First-principles data

When AgCo₅Y₁₂ in Immm is calculated with r2SCAN meta-GGA, the EFG V_zz (Ag) is 2.66 ×10²¹ V/m² and the (V_xx − V_yy)/V_zz at the Ag site is 0.31.
We ran r2SCAN+rVV10 on HgTl₂GeSe₄ in I4̄2m and found that its EFG V_zz (Se) is 26.4 ×10²¹ V/m² and its (V_xx − V_yy)/V_zz at the Se site is 0.78.
When AlZrPd₂ in P6₃/mmc is calculated with r2SCAN meta-GGA, the EFG V_zz (Pd) is -3.88 ×10²¹ V/m², the (V_xx − V_yy)/V_zz at the Pd site is 0.00, the size of the Pd NMR quadrupolar coupling C_Q is 61.9 MHz, the highest nuclear quadrupole resonance frequency of palladium is 18.6 MHz, the EFG V_zz (Zr) is -7.67 ×10²¹ V/m² and the (V_xx − V_yy)/V_zz at the Zr site is 0.00.
When Ag₂BaSiO₄ in I222 is calculated with r2SCAN meta-GGA, the EFG V_zz (Ag) is 13.1 ×10²¹ V/m², the (V_xx − V_yy)/V_zz at the Ag site is 0.60, the EFG V_zz (Ba) is -9.65 ×10²¹ V/m², the (V_xx − V_yy)/V_zz at the Ba site is 0.13, the size of the Ba NMR quadrupolar coupling C_Q is 55.1 MHz and the highest nuclear quadrupole resonance frequency of barium is 27.6 MHz.
When AgCu₃La₃ in C2/m is calculated with r2SCAN meta-GGA, the EFG V_zz (Ag) is 9.26 ×10²¹ V/m² and the (V_xx − V_yy)/V_zz at the Ag site is 0.28.
When ErBaLiS₃ in Cmcm is calculated with r2SCAN meta-GGA, the EFG V_zz (Li) is -0.037 ×10²¹ V/m², the (V_xx − V_yy)/V_zz at the Li site is 0.14, the size of the Li NMR quadrupolar coupling C_Q is 0.036 MHz, the highest nuclear quadrupole resonance frequency of lithium is 0.018 MHz, the EFG V_zz (Ba) is -1.48 ×10²¹ V/m² and the (V_xx − V_yy)/V_zz at the Ba site is 0.84.
We ran r2SCAN+rVV10 on HoICl₂ in C2/m and found that its EFG V_zz (I) is -14.2 ×10²¹ V/m², its (V_xx − V_yy)/V_zz at the I site is 0.09, its size of the I NMR quadrupolar coupling C_Q is 237 MHz, its highest nuclear quadrupole resonance frequency of iodine is 71.0 MHz, its EFG V_zz (Cl) is -3.88 ×10²¹ V/m² and its (V_xx − V_yy)/V_zz at the Cl site is 0.56.
When Au₆Cu₆Ca in Immm is calculated with r2SCAN meta-GGA, the EFG V_zz (Ca) is 0.52 ×10²¹ V/m², the (V_xx − V_yy)/V_zz at the Ca site is 0.28, the size of the Ca NMR quadrupolar coupling C_Q is 0.517 MHz and the highest nuclear quadrupole resonance frequency of calcium is 0.110 MHz.
When Ru₂Y₅ in C2/c is calculated with r2SCAN meta-GGA, the EFG V_zz (Ru) is 5.31 ×10²¹ V/m², the (V_xx − V_yy)/V_zz at the Ru site is 0.70, the size of the Ru NMR quadrupolar coupling C_Q is 59.1 MHz and the highest nuclear quadrupole resonance frequency of ruthenium is 16.4 MHz.
When LuRhGe in Pnma is calculated with r2SCAN meta-GGA, the EFG V_zz (Ge) is 3.92 ×10²¹ V/m², the (V_xx − V_yy)/V_zz at the Ge site is 0.58, the size of the Ge NMR quadrupolar coupling C_Q is 18.6 MHz and the highest nuclear quadrupole resonance frequency of germanium is 3.01 MHz.
We ran r2SCAN meta-GGA on BiSbO₃ in C2/c and found that its EFG V_zz (Sb) is -43.3 ×10²¹ V/m², its (V_xx − V_yy)/V_zz at the Sb site is 0.44, its size of the Sb NMR quadrupolar coupling C_Q is 569 MHz and its highest nuclear quadrupole resonance frequency of antimony is 165 MHz.
We ran r2SCAN+rVV10 on NbRb₂Br₅Cl in I4mm and found that its EFG V_zz (Rb) is -0.88 ×10²¹ V/m², its (V_xx − V_yy)/V_zz at the Rb site is 0.58, its size of the Rb NMR quadrupolar coupling C_Q is 2.84 MHz, its highest nuclear quadrupole resonance frequency of rubidium is 1.50 MHz, its EFG V_zz (Nb) is 8.82 ×10²¹ V/m² and its (V_xx − V_yy)/V_zz at the Nb site is 0.00.